Q: What does PBEsol give for monoclinic RhCu2Al4 (space group C2/m)?
A: The unit cell volume (14 atoms) is 192.9 Å³ and the volume per atom is 13.78 Å³.

Task: estimate the PET-OMAD-S (machine-learned potential) result for Cd3AsBr2Cl (space group Pm).
Answer: unit cell volume 235.9 Å³ and number of formula units Z 1

Task: estimate the PET-OMat-S+D3(BJ) (machine-learned potential) result for monoclinic ordered Hf0.5Zr0.5S2 (space group C2/m).
Answer: volume of the unit cell (12 atoms) 259.9 Å³

Q: What does PBE+U give for rocksalt CdO?
A: The cell volume V (8 atoms) is 109.0 Å³ and the volume per atom is 13.63 Å³.

Q: What does LDA give for trigonal PtSe2 (space group P-3m1)?
A: The volume of the unit cell (Z = 1) is 57.78 Å³.

Task: estimate the SevenNet-l3i5 (machine-learned potential) result for RuNiSnSi (space group Pmn21).
Answer: unit-cell volume (8 atoms) 126.8 Å³

Task: estimate the LDA result for monoclinic PS2 (space group C2/m) (remark: doubtful: it relaxed to a cell whose proportions differ from the given one's by over 8%).
Answer: unit cell volume (Z = 4) 238.7 Å³

Q: What does r²SCANh give for rhombohedral Ba12Sr4ZrTi15O48 (space group R3m)?
A: The cell volume (hexagonal axes) is 3062 Å³ and the number of formula units Z is 3.

Q: What does r²SCAN give for cubic Mg4Ag3Au (space group Im-3m)?
A: The conventional cell volume (16 atoms) is 284.2 Å³.

Task: estimate the r²SCAN result for trigonal Pd4Cu3Ga2 (space group P-3m1).
Answer: unit cell volume (9 atoms) 121.4 Å³

Task: estimate the PBEsol result for tetragonal Mg2Tl3As3 (space group P4mm).
Answer: cell volume V 183.2 Å³ and number of atoms in the cell 8

Task: estimate the EAM (force field) result for orthorhombic Ti2Mo5Co (space group Pmmm).
Answer: volume of the unit cell (Z = 1) 125.3 Å³